Calculated properties

DFT-r2SCAN gives TaSi (space group C2/m) (no spin) a formation energy from the elements of -0.33 eV atom⁻¹.
DFT-r2SCAN gives Y4ZrSi (space group Cmcm) a formation energy from the elements of -0.25 eV atom⁻¹.